Computed values

* tetragonal LiZnInF6 in P42nm: DFT-r2SCAN ΔE_hull 6 meV atom⁻¹, cohesive energy per atom 4.02 eV/atom, crystallographic density Dx 4.67 g/cm³
* Mg2ZnTe3 in Cmc21, temperature: 300: DFT-r2SCAN κph ∥ c (300 K, BTE, r2SCAN) 10.84 W/(m·K)
* tetragonal Ba2Mg3ZnSn4 in P-4m2: DFT-r2SCAN density of states at the Fermi level with spin-orbit coupling 0.21 per eV per atom
* cubic Rb2SbBr6 in Fm-3m: r2SCAN+rVV10 Vzz(Rb) 0.00 ×10²¹ V/m², Vzz(Sb) 0.00 ×10²¹ V/m², Vzz(Br) 36.9 ×10²¹ V/m², asymmetry parameter η of the Br EFG tensor 0.00, magnitude of the Br quadrupole coupling constant 275 MHz, highest nuclear quadrupole resonance frequency of bromine 138 MHz
* monoclinic Hf3ZrN (201) surface in Pm: DFT-r2SCAN surface energy γ 2.0 J/m²
* cubic Si5Se6 in F-43m: HSE06 with spin-orbit coupling theoretical band gap 2.0 eV
* melilite-type K2CoV2O7: r2SCAN+U and HSE06 (remark: signs depend on the cell's orientation) e14 component of the piezoelectric stress tensor 0.07 C/m2, e36 component of the piezoelectric stress tensor -0.08 C/m2
* tetragonal CaPt2AlSn in P4/nmm: DFT-r2SCAN V/N 20 Å³ per atom
* Ni2SnTe2, two-dimensional (2D) nanosheet, two layers, turned 180°, Te over Te: TM average DOS within approximately ±0.2 eV of the Fermi level 0.623 states/eV per atom
* monoclinic K2SnI2Cl2 in C2/m: r2SCAN+rVV10 Vzz(K) 0.82 ×10²¹ V/m², asymmetry parameter η of the K EFG tensor 0.32, magnitude of the K quadrupole coupling constant 1.19 MHz, highest nuclear quadrupole resonance frequency of potassium 0.606 MHz, Vzz(Sn) -3.09 ×10²¹ V/m², asymmetry parameter η of the Sn EFG tensor 0.10
* Ca2ZnBi2 in Cmc21: r2SCAN+rVV10 ratio of bulk to shear moduli (K/G) 1.66, longitudinal sound velocity vL 3.20 km s⁻¹, transverse elastic wave velocity vt 1.85 km s⁻¹, Debye-averaged speed of sound 2.06 km s⁻¹, Debye temperature 199 K, κph,min 0.41 W/(m·K)
* orthorhombic NbNiTe5 in Cmcm: r2SCAN+SOC (remark: The undoped crystal's own electrons and holes change the coefficient by 10 μV/K or more up to 10²¹ per cm³ at 300 K, up to 10²¹ at 600 K and up to 10²¹ at 900 K, and the second set's often at heavier doping and lower temperature too. Those values, of which some even have their sign reversed, hang on the overlap, and on giving electrons and holes the same relaxation time. r2SCAN can close a real gap. HSE06 gives these bands no gap) intrinsic σ/τ along c at 300 K 120 ×10¹⁸ per Ω m s, intrinsic σ/τ along c at 600 K 110 ×10¹⁸ per Ω m s, intrinsic σ/τ along c at 900 K 120 ×10¹⁸ per Ω m s